Ca₂PtGe₃ in No. 191 was studied in DFT-r2SCAN, where its percent change in lattice parameter a per 1% change in volume equals 0.18 and its % change in c per 1% change in cell volume equals 0.63.
Within DFT-r2SCAN, Ca5V3O13 in P63/m is found to have a computed bandgap of 1.9 eV.